Computed values

| compound | space group | method | result |
|---|---|---|---|
| zinc metaborate | C2/c | MS-B86bl | unit cell volume 241.8 Å³; number of formula units Z 4 |
| CsHgInI6 | P312 | r2SCAN+D4 | unit cell volume (Z = 1) 437.0 Å³; volume per atom 48.56 Å³ |
| TaTiW2 | Fm-3m | SevenNet-0 (machine-learned potential) | unit cell volume 263.6 Å³; number of atoms in the cell 16 |
| germanium telluride | Cmcm | r2SCAN+D4 | unit cell volume (Z = 4) 249.5 Å³ |